Crystal & Space group & System & Theory & Remark & Result \\
\hline
hexagonal bismuth phosphate & P3$_{1}$21, trigonal & free holes & r2SCAN with spin–orbit coupling & - & Seebeck coefficient at 300 K and a carrier concentration of 1e+18 cm⁻³ 708 uV/K; Seebeck coefficient at 300 K and a carrier concentration of 1e+19 cm⁻³ 509 uV/K; Seebeck coefficient at 300 K and a carrier concentration of 1e+20 cm⁻³ 313 uV/K; Seebeck coefficient at 300 K and a carrier concentration of 1e+21 cm⁻³ 128 uV/K \\
AgPd$_{2}$F$_{6}$ & C2/m, monoclinic & - & r2SCAN & - & electron mass in a direction 14° away from the perpendicular to the b–c plane 0.65 m_e; electron effective mass m$_{e}$* along the b direction 1.2 m_e; m$_{e}$* (14° from [001]) 5.8 m_e \\
BiCdCl & Cm, monoclinic & - & HSE06 & - & computed band-gap energy 0.87 eV \\
3R-cuprous ferrite & - & 600 K & r2SCAN+U & - & lattice thermal conductivity 9.3 W m-1 K-1; lattice thermal conductivity κ$_{pure}$ of isotopically pure material 9.4 W m-1 K-1; lattice thermal conductivity including grain-boundary scattering (100 nm grains) 6.2 W m-1 K-1; thermal diffusivity α (lattice only) 2.7 mm²/s; isochoric heat capacity per unit volume 3.40 MJ/(m³ K); C$_{v}$-weighted anharmonic phonon linewidth as % of frequency 5.1 \\
RbTl$_{2}$LaSeS$_{2}$ & P2$_{1}$/m, monoclinic & - & r2SCAN+rVV10 & - & orientation-averaged dn/dp 82.31 10⁻³ per GPa; highest AO figure of merit for longitudinal acoustic waves 650.50 10⁻¹⁵ s³/kg; maximum n⁷p²/(ρv) for Brillouin scattering 2883.3 10⁻⁹ m² s/kg \\
In$_{2}$Cr$_{3}$O$_{8}$ & C2/m, monoclinic & - & HSE06 & - & computed band-gap energy 0.69 eV \\
Nb$_{3}$Cu$_{2}$ & I4/mmm, tetragonal & - & r2SCAN+rVV10 & - & magnetic moment per atom 0.00 Bohr magnetons per atom \\
CaGaF6 & Fm-3m & - & r2SCAN & - & real part of the dielectric constant at a wavelength of 633 nm 1.3; imaginary part of the dielectric function at 633 nm 0.02 \\
BaRh2Sb2 & P4/nmm & - & r2SCAN & - & unscreened free-electron (Drude) plasma energy 3.87 eV; minimum Drude plasma frequency over polarization directions 2.32 eV; first (lowest) plasmon energy 12.74 eV; plasmonic quality factor −ε$_{1}$/ε$_{2}$ at 633 nm 0.15; percentage of solar radiation absorbed by an opaque slab 44 %; luminous transmittance of a 10 nm thick film 42 % \\
rubidium metatitanate & Cmce, orthorhombic & - & r2SCAN & - & stiffness coefficient c$_{11}$ 85.9 GPa; stiffness coefficient c$_{12}$ 16.9 GPa; stiffness coefficient c$_{13}$ 16.6 GPa; stiffness coefficient c$_{22}$ 58.4 GPa; stiffness coefficient c$_{23}$ 20.5 GPa; stiffness coefficient c$_{33}$ 62.9 GPa \\
cesium hydrosulfide & I4/m, tetragonal & - & HSE06 & - & computed lowest direct bandgap 4.56 eV; computed band-gap energy (incl. SOC) 4.56 eV \\
ThOSe & P4/nmm & interstitial Th & r2SCAN with HSE06 band edges & further charges may be stable & unpaired-electron count n$_{unp}$ at a net charge of +4 0.00; unpaired-electron count n$_{unp}$ at a net charge of +3 1 \\
Ga$_{6}$Al$_{2}$P$_{4}$Sb$_{3}$As & Cm, monoclinic & - & OFR2 & - & computed band-gap energy 0.37 eV \\
Ca$_{3}$Au$_{2}$Sn$_{2}$ & C2/m, monoclinic & - & r2SCAN & - & atomic volume 27.0 Å³ per atom \\
BaO$_{3}$ (100) surface & Aea2, orthorhombic & top layer O, then BaO & r2SCAN & - & displacement of surface oxygen atoms away from the middle of the slab -0.17 angstrom \\
AuSbTe & C2/c, monoclinic & temperature: 300 & Boltzmann equation in r2SCAN+rVV10 & - & directionally averaged lattice thermal conductivity κ$_{L}$ at 300 K from the r2SCAN phonon BTE 2.32 W m-1 K-1; lowest directional κ$_{L}$ at 300 K (r2SCAN, phonon BTE) 1.25 W m-1 K-1; ratio of κ$_{L}$ in the most conductive direction to that in the least conductive at 300 K (Boltzmann transport, r²SCAN) 2.63; mean relative spectral width of the phonon modes at 300 K from Boltzmann transport theory at the r²SCAN level 1.12 %; relative coherence contribution to the lattice thermal conductivity at 300 K (BTE, r2SCAN) 3.01 % \\
lanthanum lutetium oxide & Pnma, orthorhombic & - & Boltzmann equation in r2SCAN & - & relative coherence contribution to the lattice thermal conductivity at 300 K (BTE, r2SCAN) 16.13 %; ratio of κ$_{L}$ in the most conductive direction to that in the least conductive at 300 K (Boltzmann transport, r²SCAN) 1.05; lowest directional κ$_{L}$ at 300 K (r2SCAN, phonon BTE) 2.79 W m-1 K-1; mean relative spectral width of the phonon modes at 300 K from Boltzmann transport theory at the r²SCAN level 4.11 %; orientationally averaged κ$_{lat}$ at 300 K from r2SCAN 2.86 W m-1 K-1 \\
Ti5CrCo6 & Cmmm & - & r2SCAN & - & product of resistivity and electron mean free path along the least favourable axis 27.1 ×10⁻¹⁶ Ω m²; degree of spin polarization of the current 27 % \\
Ni$_{2}$AlSi$_{3}$ & C222$_{1}$, orthorhombic & - & r2SCAN & - & abs. cross section per particle volume (small sphere in water, 400–700 nm) 9.5 μm²/μm³; abs. cross section per particle volume (small sphere in water, 700–1350 nm) 6.1 μm²/μm³ \\
SrNiF$_{6}$(11$\bar{2}$0) on a CrN(100) substrate & - & - & r2SCAN+rVV10 with HSE06 band edges & - & valence band step from CrN to SrNiF$_{6}$ -2.39 eV; conduction band step from CrN to SrNiF$_{6}$ -0.172 eV \\
U$_{2}$Ta$_{3}$Ge$_{4}$ & Pnma, orthorhombic & - & r2SCAN & - & maximum local spin magnetic moment μ$_{spin}$ within a sphere 2.18 μB; mean spin-splitting energy over the uppermost 1 eV of the occupied bands 0.014 eV; avg. spin splitting (CBM to CBM + 1 eV) 0.024 eV; altermagnetic stabilisation energy, min E$_{other}$ − min E$_{AM}$ 5.6 meV per magnetic atom \\
Y$_{3}$GaO$_{6}$ & Cmc2$_{1}$, orthorhombic & - & r2SCAN with independent particles and HSE06's gap, at long wavelengths & - & independent-particle birefringence Δn in the long-wavelength limit 0.033; long-wavelength refractive index (IPA) 1.91 \\
Ta5B2C4 & P63/mmc & - & r2SCAN & - & magnetic moment per atom 0.00 Bohr magnetons per atom \\
TiSnSe$_{2}$ & R$\bar{3}$m, rhombohedral & - & r2SCAN & - & spectral position of the reflectivity minimum 700 nm; dip reflectivity R$_{dip}$ 48 % \\
As1 Cd2 Cl1 I2 Mg1 & Pm, monoclinic & - & r2SCAN & without LO-TO splitting & highest-frequency Γ mode without LO–TO splitting 302 cm⁻¹ \\
V$_{5}$Te$_{4}$ & C2/m, monoclinic & - & r2SCAN & - & stiffness coefficient c$_{11}$ 100 GPa; stiffness coefficient c$_{12}$ 31.3 GPa; stiffness coefficient c$_{13}$ 10.9 GPa; stiffness coefficient c$_{22}$ 134 GPa; stiffness coefficient c$_{23}$ 22.2 GPa; stiffness coefficient c$_{33}$ 116 GPa \\
Zn$_{4}$Te$_{3}$Se & P$\bar{4}$3m, cubic & $\mathrm{V_{Zn}}$ migration, ion charge: 2, path: the easiest & r2SCAN+rVV10 on a learned potential's paths & - & migration energy barrier 1.15 eV \\
Pr$_{4}$O$_{4}$(PO$_{4}$)Cl & Pmn2$_{1}$, orthorhombic & - & r2SCAN & signs depend on the cell's orientation & piezoelectric matrix element d$_{15}$ (strain-charge form) 29.0 pC/N; piezoelectric matrix element d$_{24}$ (strain-charge form) -1.0 pC/N; piezoelectric matrix element d$_{31}$ (strain-charge form) -0.6 pC/N; piezoelectric matrix element d$_{32}$ (strain-charge form) -0.3 pC/N; piezoelectric matrix element d$_{33}$ (strain-charge form) 0.4 pC/N \\
Sr$_{2}$Rh$_{3}$Ir$_{2}$B$_{4}$ & Fmmm, orthorhombic & - & r2SCAN & metallic, and in good metals electrons carry most of the heat & bulk-to-shear modulus ratio 1.84; longitudinal sound velocity v$_{L}$ 5.57 km/s; shear-wave speed c$_{s}$ 3.13 km/s; average acoustic velocity 3.48 km/s; Debye temperature θ$_{D}$ 426 K; minimum lattice thermal conductivity κ$_{min}$ 1.1 W m-1 K-1 \\
Y2Au2Si3 & Cmcm & - & r2SCAN & - & atomic volume 19.0 Å³ per atom \\
CsBaPuO$_{4}$ & I4mm, tetragonal & - & HSE06 & - & computed band-gap energy 2.80 eV \\
GaAsS4 & I-4 & lattice parameters set to InAsS4 values & r2SCAN & - & static relative permittivity 8.0 \\